Calculated properties

We ran HSE on BiOsSe (bismuth osmium selenide) (space group P21/c) and found that its theoretical least direct gap is 1.44 eV, its theoretical band gap with spin-orbit coupling is 1.05 eV and its theoretical least direct gap with spin-orbit coupling is 1.24 eV.
When a cubic BaF2 (111)/trigonal SnSe2 (0001) stack is calculated with r2SCAN+rVV10 with HSE06 band edges, the valence offset (film less substrate) is -2.56 eV and the conduction offset (film less substrate) is 5.01 eV.
We ran r2SCAN+rVV10 on Sr4BiP2 (strontium bismuth phosphide) (space group I-42d) and found that its mean Bader basin volume (Sr) is 20.6 Å³, its mean Bader basin volume (Bi) is 50.9 Å³ and its mean Bader basin volume (P) is 41.4 Å³.
When Ga2BNP2 (space group Cm) is calculated with HSE, the theoretical smallest direct gap is 1.441 eV.
When LaBiOSe2 (space group P4/nmm) is calculated with r2SCAN with spin–orbit coupling (remark: The undoped crystal's own electrons and holes change the coefficient by 10 μV/K or more up to 10¹⁹ per cm³ at 600 K and up to 10²⁰ at 900 K, and the second set's often at heavier doping and lower temperature too. Those values, of which some even have their sign reversed, hang on the gap, and on giving electrons and holes the same relaxation time. r2SCAN usually makes a gap too narrow. HSE06 gives these bands a gap of 0.44 eV), the undoped Seebeck coefficient (a, 300 K) is -217 μV/K, the undoped Seebeck coefficient (a, 600 K) is -145 μV/K, the undoped Seebeck coefficient (a, 900 K) is -124 μV/K, the undoped Seebeck coefficient (c, 300 K) is 248 μV/K, the undoped Seebeck coefficient (c, 600 K) is 397 μV/K and the undoped Seebeck coefficient (c, 900 K) is 464 μV/K.
When MgPtPdAl (space group F-43m) is calculated with EAM (force field) (remark: without LO-TO splitting), the highest zone-center phonon is 321 cm⁻¹.
When CrNb3Se6 (chromium niobium selenide) (space group P1) is calculated with r²SCAN, the elastic constant (C44) is 53.2 GPa, the elastic constant (C55) is 41.6 GPa, the elastic constant (C66) is 48.5 GPa, the elastic constant (C14) is -2.3 GPa, the elastic constant (C15) is 3.7 GPa and the elastic constant (C16) is -1.8 GPa.
When a rhombohedral LiCoO2 (10-14)/tetragonal CdZnTe2 (001) [zincblende (100)] stack is calculated with r2SCAN+rVV10 with HSE06 band edges, the valence offset (film less substrate) is -2.03 eV and the conduction offset (film less substrate) is 0.69 eV.